DFT results

1. TbTe in Fm-3m: r²SCAN+rVV10 imaginary part of the dielectric constant due to interband transitions at 3 eV 2.2, imaginary part of the dielectric constant due to interband transitions at 5 eV 9.3
2. trigonal Ag₃Zn₇Al in P3m1, #156: r²SCAN imaginary part of the dielectric constant due to interband transitions at 0.5 eV 137, imaginary part of the dielectric constant due to interband transitions at 0.75 eV 82, imaginary part of the dielectric constant due to interband transitions at 1 eV 54, imaginary part of the dielectric constant due to interband transitions at 1.25 eV 41, imaginary part of the dielectric constant due to interband transitions at 1.5 eV 37, imaginary part of the dielectric constant due to interband transitions at 2 eV 23